Compound  Symmetry  Functional  Remark  Result
interface of InGaAs (12.5% In) with InGaP (31.25% In) on a (001) In0.3125Ga0.6875P substrate  -  HSE06 with spin–orbit coupling  -  conduction band offset (In0.3125Ga0.6875P relative to In0.125Ga0.875As) 0.400 eV; valence band offset (In0.125Ga0.875As relative to In0.3125Ga0.6875P) 0.597 eV; calculated energy gap of In0.125Ga0.875As 1.14 eV; calculated energy gap of In0.3125Ga0.6875P 2.14 eV
GaYSrS4  P2_1/m  r2SCAN  -  4d orbital population per Y atom (occupied states) 1.7; 4s orbital population per Ga atom (occupied states) 0.9; band center ε_4s − E_VBM of occupied Ga states -8.23 eV; 4p orbital population per Ga atom (occupied states) 1.8; 3p orbital population per S atom (occupied states) 4.9; band center ε_3p − E_VBM of occupied S states -2.20 eV
RuHfSi  Ima2  r2SCAN  -  elastic tensor component C44 122 GPa; elastic tensor component C55 135 GPa; elastic tensor component C66 140 GPa
Pt6PdCr2  C2/m  r2SCAN  metallic, and in good metals electrons carry most of the heat  K/μ 2.58; longitudinal speed of sound 4.46 km s⁻¹; shear sound velocity 2.25 km s⁻¹; mean sound velocity v_m 2.53 km s⁻¹; T_Debye 306 K; κ_ph,min 0.83 W m⁻¹ K⁻¹